Calculated properties

DFT-r2SCAN gives tetragonal Mg4AlSn in P4/mmm a bulk resistivity times mean free path along the axis where the product is largest of 22.3 ×10⁻¹⁶ Ω m².
DFT-r2SCAN gives rhombohedral Y3Ni7Si2 in R-3m a modulus of rigidity (G) of 62.0 GPa, an elastic modulus (E) of 162 GPa, a Poisson's coefficient ν of 0.31, a mass density of 7.02 g/cm3, a bulk modulus of 140 GPa and a universal anisotropy index A^U of 0.28.
OFR2 gives tetragonal RbMgCuTe2 in I-4m2 (uniaxially strained by +2% along [110]) an electron effective mass of 0.19 mₑ.
PBEsol+SOC predicts that hexagonal Nb3Co2Al3 in P-62m (constrained to the Nb3Co2In3 lattice) has a density of states within about 0.2 eV of the Fermi energy of 0.634 states/eV per atom, a highest spin magnetic moment among all atomic sites of 0.810 Bohr magnetons and a maximum absolute m_orb over all atomic sites of 0.044 Bohr magnetons.
r2SCAN with HSE06 band edges gives an Al-on-Mg substitution in tetragonal MgBeSe2 in I-42d (optimal growth conditions for forming the defect) (remark: further charges may be stable) an E_form at the VBM (q = +1) of -1.89 eV and an E_form at the VBM (q = -1) of 5.08 eV.
r2SCAN+SOC gives tetragonal CeCo4B4 in P4_2/nmc a Co orbital moment for magnetization along the c axis of 0.025 Bohr magnetons and a local orbital moment on Co for spin quantisation along the a axis of 0.028 Bohr magnetons.
DFT-r2SCAN gives cubic Mg3Zr3N in Fd-3m (remark: metallic, and in good metals electrons carry most of the heat) a K/G of 1.75, a longitudinal elastic wave velocity (v_l) of 6.09 km s⁻¹, a shear-wave speed c_s of 3.47 km s⁻¹, an average acoustic velocity of 3.85 km s⁻¹, a Debye temperature of 433 K and a minimum phonon thermal conductivity of 1.0 W/mK.
DFT-r2SCAN gives tetragonal ScGeNbO6 in P4_2nm (at 600 kelvin) a frequency at 50% cumulative lattice thermal conductivity for 100 nm grains of 107 cm⁻¹ and a frequency at 90% cumulative lattice thermal conductivity for 100 nm grains of 300 cm⁻¹.
DFT-r2SCAN gives SrSiTeO6 in P312 a pressure derivative of the highest mode frequency of 5.0 cm-1/GPa, a −∂ln ν/∂ln V for the topmost phonon mode of 0.74, a minimum mode Grüneisen parameter for frequencies at or above 50 cm-1 of 0.12 and a B of 112 GPa.
r2SCAN+rVV10 predicts that triclinic Y6CoI10 in P-1 has an energy above the ground-state hull of 1 meV/atom, an E_coh of 4.06 eV per atom, a mass density of 5.03 g/cm3 and a DFT+SOC formation energy of -1.366 eV per atom.
r2SCAN+U gives triclinic Sr2CoWO6 in P-1 a modulus of rigidity (G) of 43.7 GPa, an elastic modulus (E) of 120 GPa, a Poisson's coefficient ν of 0.37, a mass density of 6.83 g/cm3, a bulk modulus of 149 GPa and a universal anisotropy index A^U of 3.4.
HSE06+SOC predicts that monoclinic In2F3 in C2/m has an intrinsic conductivity normalised by the scattering time τ along the axis of highest σ at 900 K of 0.00023 ×10¹⁸ per Ω m s, an undoped electrical conductivity over relaxation time along the second principal axis at 900 K of 0.00010 ×10¹⁸ per Ω m s and an undoped σ/τ along the least conducting axis at 900 K of 6.3e-05 ×10¹⁸ per Ω m s.
DFT-r2SCAN predicts that monoclinic Ca3In2Sn4 in C2/m has a Sn 5p orbital occupancy per atom of 3.3 and a DOS-weighted average of E − E_F over occupied Sn 5p states of -2.52 eV.
r2SCAN+rVV10 predicts that cubic MnAu3Te4 in P-43m has a main component V_zz of the EFG tensor at Mn of 0.00 ×10²¹ V/m², a main component V_zz of the EFG tensor at Te of -14.1 ×10²¹ V/m² and a (V_xx − V_yy)/V_zz at the Te site of 0.00.
DFT-r2SCAN predicts that Cu3Ag in P63/mmc has a plasma energy ħω_p of 8.39 eV, a Fermi velocity v_F (rms) of 10.6 ×10⁵ m/s, an interconnect figure of merit ρλ of 7.84 ×10⁻¹⁶ Ω m², a lowest free-carrier plasma energy of 8.12 eV, an ω_p,max of 8.89 eV and a resistivity scaling figure of merit ρλ for the best axis of 7.33 ×10⁻¹⁶ Ω m².
DFT-r2SCAN gives orthorhombic Al5O6(BO3) in Cmc2_1 a centre wavenumber of the strongest Raman band of 1020 cm⁻¹, an integrated intensity of the strongest Raman line as a percentage of the total of 12, an absolute Raman scattering efficiency of the strongest line of 1.9 ×10⁻⁹ per cm per sr, a total Raman scattering efficiency of 16 ×10⁻⁹ per cm per sr and a Tr(ε_∞)/3 of 2.58.
r2SCAN+rVV10 predicts that a-(HfO2)0.718(Ta2O5)0.147(Y2O3)0.135 (remark: a learned potential made the glass) has a ρ of 8.228 g/cm3, an elastic modulus (E) of 127.523 GPa, a mean coordination of the cations of 6.357, a mean bond length ⟨d⟩ of 2.125 Å and a formation energy per atom (E_form) of -3.592 eV per atom.
HSE06+D3 gives zinc-blende CdTe in F-43m a theoretical bandgap of 1.69 eV. In the lab, it shows a band gap of 1.45 eV (298 K).
DFT-HSE06 gives orthorhombic Rb4K8SbAsBi2 in Imm2 (pressurized to 1 GPa) a theoretical minimum direct energy gap of 0.612 eV.
SOGGA predicts that tetragonal Ba4Sr2ZrO8 in I4/mmm (remark: doubtful: it includes the strain energy of another functional's geometry) has a mixing energy relative to Sr6ZrO8 and Ba6ZrO8 in the Fm-3m structure of 26.08 meV/atom.
DFT-r2SCAN gives orthorhombic Hf11Ni4Zn9 in Cmmm an average partial charge on hafnium by Bader partitioning of 1.28 e, an average partial charge on nickel by Bader partitioning of -1.55 e and an average partial charge on zinc by Bader partitioning of -0.87 e.
DFT-r2SCAN predicts that rhombohedral RbCd(NO2)3 in R3 has an electron DOS effective mass of 29 mₑ, a N_c at room temperature of 3.9e+21 cm⁻³, an E_CB2 − E_CB1 of 0.01 eV, an effective hole mass of 1.8 mₑ, a hole DOS mass m_dh of 7.9 mₑ and a 300 K effective density of valence-band states N_V of 5.6e+20 cm⁻³.
r2SCAN+rVV10 predicts that monoclinic Cs2B2S7 in C2/c has an electron effective mass of 1.20 mₑ.
r2SCAN+rVV10 gives amorphous Hf70La23Al7 oxynitride with 43% N (remark: a learned potential made the glass; this method failed its lab check; its conductivities tend to be low) an AF thermal conductivity at 100 K of 0.381 W/mK, an AF thermal conductivity at 150 K of 0.510 W/mK, an AF thermal conductivity at 200 K of 0.609 W/mK, an AF thermal conductivity at 250 K of 0.681 W/mK, an AF thermal conductivity at 400 K of 0.797 W/mK and an AF thermal conductivity at 500 K of 0.833 W/mK.